potassium lanthanum sulfide (No. 166) | r²SCAN | density: 3.45 g/cm³ | cohesive energy: 4.87 eV/atom
Na₂RaSrAs₂ (No. 129) | r2SCAN+rVV10 | density: 4.81 g/cm³ | energy above competing phases: 32 meV/atom | cohesive energy: 2.99 eV/atom
CoVO₃ (No. 62) | r2SCAN+rVV10 | density: 5.21 g/cm³ | energy above competing phases: 13 meV/atom | cohesive energy: 5.80 eV/atom
K₄P₃H₇ (No. 146) | r²SCAN | density: 1.36 g/cm³ | energy above competing phases: 33 meV/atom | cohesive energy: 2.45 eV/atom
Sr₂RhGe (No. 129) | r²SCAN | density: 4.47 g/cm³ | cohesive energy: 3.79 eV/atom | states at Fermi level: 0.76 per eV per atom
RbKFe2S4 (C2) | r²SCAN | density: 2.90 g/cm³ | energy above competing phases: 2 meV/atom | cohesive energy: 3.89 eV/atom
ScNiGe (No. 62) | GGA-PBE | density: 6.21 g/cm³ | cohesive energy: 5.02 eV/atom | states at Fermi level: 0.48 per eV per atom
Fe3Co3Ge2 (Pn-3m) | r²SCAN | density: 8.86 g/cm³ | energy above competing phases: 16 meV/atom | cohesive energy: 4.65 eV/atom | states at Fermi level: 0.30 per eV per atom